Calculated properties

According to r²SCAN+rVV10, Ca1 La4 Se5 (I4/m, #87) has a unscreened plasma energy of free electrons of 4.15 eV, a least unscreened plasma energy over polarisations of 3.86 eV, a lowest plasmon of 11.28 eV, a sunlight absorbed by an opaque piece of 49 %, a daylight through a 10 nm film of 72 % and a width of hyperbolic range of 0.00 eV.

According to DFT (r2SCAN), B2 Pt8 Zn1 (C2/m, #12) has a unscreened plasma energy of free electrons of 4.05 eV, a least unscreened plasma energy over polarisations of 3.81 eV, a lowest plasmon of 23.76 eV, a plasmonic quality −ε1/ε2 at 633 nm of 0.32, a sunlight absorbed by an opaque piece of 37 % and a daylight through a 10 nm film of 25 %.

According to DFT (r2SCAN), Mg1 Nb1 Ni2 Sn2 (R3m, #160) has a unscreened plasma energy of free electrons of 2.52 eV, a least unscreened plasma energy over polarisations of 1.29 eV, a lowest plasmon of 15.42 eV, a sunlight absorbed by an opaque piece of 51 %, a daylight through a 10 nm film of 21 % and a width of hyperbolic range of 0.00 eV.

At the DFT (r2SCAN) level, La12 Ni6 Si1 (Im-3, #204) shows a unscreened plasma energy of free electrons of 2.04 eV, a lowest plasmon of 11.00 eV, a plasmonic quality −ε1/ε2 at 633 nm of 0.26, a sunlight absorbed by an opaque piece of 38 %, a daylight through a 10 nm film of 26 % and a mean interband ε2 from 800 to 2500 nm of 47.

At the DFT (r2SCAN) level, Cu1 Mg8 Pt2 (Immm, #71) shows a unscreened plasma energy of free electrons of 5.63 eV, a least unscreened plasma energy over polarisations of 4.63 eV, a lowest plasmon of 12.40 eV, a plasmonic quality −ε1/ε2 at 633 nm of 0.89, a sunlight absorbed by an opaque piece of 26 % and a daylight through a 10 nm film of 28 %.

According to DFT (r2SCAN), Ag2 Ca5 Pd1 (Pbam, #55) has a unscreened plasma energy of free electrons of 3.17 eV, a least unscreened plasma energy over polarisations of 2.63 eV, a lowest plasmon of 9.96 eV, a plasmonic quality −ε1/ε2 at 633 nm of 1.4, a sunlight absorbed by an opaque piece of 31 % and a daylight through a 10 nm film of 51 %.

At the DFT (r2SCAN) level, Y2AgAu6 (C2/m) shows a unscreened plasma energy of free electrons of 4.45 eV, a least unscreened plasma energy over polarisations of 3.64 eV, a lowest plasmon of 11.13 eV, a plasmonic quality −ε1/ε2 at 633 nm of 0.28, a sunlight absorbed by an opaque piece of 40 % and a daylight through a 10 nm film of 34 %.

At the DFT (r2SCAN) level, Ni1 Rh1 Y2 (Amm2, #38) shows a unscreened plasma energy of free electrons of 3.96 eV, a least unscreened plasma energy over polarisations of 3.30 eV, a lowest plasmon of 9.59 eV, a plasmonic quality −ε1/ε2 at 633 nm of 0.16, a sunlight absorbed by an opaque piece of 42 % and a daylight through a 10 nm film of 21 %.

At the DFT (r2SCAN) level, In2 Rh3 Sn1 (P-3m1, #164) shows a unscreened plasma energy of free electrons of 5.38 eV, a lowest plasmon of 12.45 eV, a sunlight absorbed by an opaque piece of 46 %, a daylight through a 10 nm film of 31 %, a width of hyperbolic range of 0.00 eV and a mean interband ε2 from 800 to 2500 nm of 16.

At the DFT (r2SCAN) level, Ir3 Mg2 Ni1 Si4 (P-4m2, #115) shows a unscreened plasma energy of free electrons of 3.96 eV, a least unscreened plasma energy over polarisations of 2.79 eV, a lowest plasmon of 19.70 eV, a plasmonic quality −ε1/ε2 at 633 nm of 0.15, a sunlight absorbed by an opaque piece of 37 % and a daylight through a 10 nm film of 22 %.

According to DFT (r2SCAN), Ca3 In3 Ni1 Si2 (P-62m, #189) has a unscreened plasma energy of free electrons of 3.18 eV, a least unscreened plasma energy over polarisations of 3.11 eV, a lowest plasmon of 12.95 eV, a sunlight absorbed by an opaque piece of 46 %, a daylight through a 10 nm film of 20 % and a width of hyperbolic range of 0.00 eV.

At the r²SCAN+rVV10 level, Ba1 N1 (C2/m, #12) shows a unscreened plasma energy of free electrons of 2.59 eV, a least unscreened plasma energy over polarisations of 1.09 eV, a lowest plasmon of 12.08 eV, a sunlight absorbed by an opaque piece of 63 %, a daylight through a 10 nm film of 71 % and a width of hyperbolic range of 0.76 eV.